DFT results

* Sr2Ni3 (space group P-3m1): GGA-PBE volume of the unit cell (Z = 1) 127.3 Å³
* MgHfZn2 (space group Cmcm): r²SCAN unit cell volume 575.7 Å³, number of atoms in the cell 32
* PdP₄S₄ (space group P4₂/n): r2SCAN+rVV10 volume of the conventional unit cell (Z = 2) 365.9 Å³, volume per atom 20.33 Å³
* Zr4MoC4 (space group I4/m): GGA-PBEsol conventional cell volume (18 atoms) 240.1 Å³
* aluminium (Al) (space group R3̄m): HSE cell volume (hexagonal axes, 9 atoms) 147.9 Å³
* Sb3AsSe3 (space group R3m): PET-MAD-S 1.6 (machine-learned potential) unit-cell volume (hexagonal axes, 21 atoms) 718.6 Å³
* YSc₂InN₄ (space group I4̄m2): CHGNet 0.3.0+D3(BJ) (machine-learned potential) unit cell volume (16 atoms) 198.5 Å³
* Fr2NaAlF6 (space group Fm-3m): PET-MAD-S 1.6 (machine-learned potential) conventional cell volume 704.9 Å³, number of atoms in the cell 40